Q: What does r2SCAN give for WNiP (P-62m, No. 189)?
A: The formation energy is -0.4 eV atom⁻¹.

When SrSn2Se4 (orthorhombic) is measured, the density is 5.245 g/cm³ (X-ray density).
Q: What does r²SCAN+rVV10 give for SrSn2Se4 (I222)?
A: The ΔE_hull is 116 meV/atom, the atomization energy per atom is 3.70 eV atom⁻¹, the mass density is 5.17 g cm⁻³ and the SOC-corrected formation energy is -0.888 eV atom⁻¹.

Q: What does r2SCAN give for the (001) facet of SrOsO3 (Pnma, No. 62) (2 O termination above O)?
A: The change in distance of the outermost O atoms from the slab midplane on relaxation is 0.02 angstrom.

Q: What does r²SCAN+U give for MnNbVO6 (Pca2_1, No. 29)?
A: The Nb NQCC (absolute value) is 63.4 MHz, the max. NQR freq. (Nb) is 10.5 MHz, the V-site Vzz is 3.82 ×10²¹ V/m², the asymmetry parameter η of the V EFG tensor is 0.48, the V NQCC (absolute value) is 4.80 MHz and the max. NQR freq. (V) is 1.00 MHz.

Task: estimate the r2SCAN result for Sc2Ga2Te (R-3m, No. 166).
Answer: CIE L* 76, CIELAB a* -5, b* (CIELAB color) 7 and chroma in the CIE L*a*b* colour space 9

Q: What does r²SCAN+rVV10 give for P63/mmc MoS2(0001) on I4/mmm Ba2ZrS4(110)?
A: The work of separation is 0.22 J/m², the minimum atom–atom distance between film and substrate is 3.01 angstrom and the interface dipole (ID) is 0.18 eV.

Q: What does r²SCAN+rVV10 give for a Rh(111)/Pd2Si(0001) stack?
A: The equilibrium interface separation deq is 1.56 angstrom.

Q: What does r2SCAN give for NaMg2(SeO3)2(OH) (Pnma, No. 62)?
A: The vibrational frequency with the highest IR intensity is 719 1/cm, the intensity of the strongest IR band is 1082 km/mol, the ΣI_IR is 5691 km/mol and the largest ωLO among the polar modes is 3804 1/cm.

Task: estimate the RS-DDH result for SOI2 (P21/m) (on the lattice of SOBr2).
Answer: calculated minimum direct band gap 1.454 eV

Q: What does r²SCAN+rVV10 with HSE06 band edges give for the Ba_K defect in potassium lanthanum sulfide (R-3m, No. 166) (in the growth that favours it most)?
A: The ΔEf(q = +1) with the Fermi energy at the VBM is -2.78 eV and the ΔEf(q = 0) with the Fermi energy at the VBM is 0.63 eV.

Q: What does r2SCAN give for the (110) surface of MnNi2 (Immm)?
A: The surface energy γ is 1.9 J/m².

Q: What does r2SCAN give for Hf3Ti2TaN6 (R3m, No. 160)?
A: The formation energy is -1.8 eV atom⁻¹.

Task: estimate the r2SCAN result for Zr5AuBi3 (P63/mcm).
Answer: bismuth 6p occupation number per atom 3.6 and mean energy of the filled bismuth 6p states measured from the Fermi level -3.57 eV

Task: estimate the r2SCAN result for SrCdAsH (P63mc) (at 300 K).
Answer: phonon thermal conductivity along the a axis 3.5 W/(m·K), lattice contribution to the b-axis thermal conductivity 3.5 W/(m·K) and lattice thermal conductivity along [001] 2.3 W/(m·K)

Task: estimate the SevenNet-0 (machine-learned potential) result for Hf2Mn3Ir (R-3m, No. 166) (-3% biaxial strain in the (11-20) plane) (remark: not the ground state; doubtful: it relaxed to a cell whose proportions differ from the given one's by over 8%; without LO-TO splitting).
Answer: highest phonon wavenumber at q = 0 (without LO–TO splitting) 318 1/cm

Q: What does r2SCAN give for the (111) facet of TaMn3 (Fm-3m, No. 225)?
A: The surface energy γ is 2.2 J/m².

Task: estimate the r2SCAN result for Ba2InF8 (C2/m, No. 12).
Answer: depth of the opposite-spin valence-band top below the VBM 0.01 eV

Q: What does r²SCAN+rVV10 give for ZnGa2GeN4 (Pmn2_1, No. 31)?
A: The net spin moment is 0.0 μB/atom.

Task: estimate the optB88-vdW result for CaYSe2 (P4/mmm, No. 123).
Answer: density of electronic states g(E) within roughly 0.4 eV on either side of the Fermi level 0.318 states/eV per atom

Q: What does r2SCAN give for ScMgCuAg (F-43m, No. 216)?
A: The average Bader volume per Sc atom is 11.7 Å^3, the average Bader volume per Mg atom is 6.2 Å^3, the average Bader volume per Cu atom is 23.9 Å^3 and the average Bader volume per Ag atom is 28.3 Å^3.

Task: estimate the LDA result for In2Au4BiSb (Amm2, No. 38) (1 + 1 superlattice).
Answer: density of electronic states g(E) within roughly 0.4 eV on either side of the Fermi level 0.392 states/eV per atom

Task: estimate the r2SCAN result for the (110) surface of Pd2ZrSn (Fm-3m) (ending in Pd2ZrSn over Pd2ZrSn).
Answer: change in distance of the outermost Pd atoms from the slab midplane on relaxation -0.15 angstrom, change in distance of the outermost Zr atoms from the slab midplane on relaxation -0.02 angstrom and change in distance of the outermost Sn atoms from the slab midplane on relaxation 0.06 angstrom

Task: estimate the r2SCAN result for TaNi5 (F-43m).
Answer: cell volume per atom 12 A^3/atom

Q: What does r²SCAN+rVV10 with HSE06 band edges give for As on Ga's site in InGa3As4 (P-43m)?
A: The unpaired electron count at charge +2 is 0.00, the unpaired electron count at charge +1 is 1 and the unpaired electron count at charge 0 is 0.00.